Simulation summary

[DFT-r2SCAN] monoclinic La13Cs11N2S23 (Pm, No. 6): cell volume (Z = 1) = 1535 Å³, volume per atom = 31.33 Å³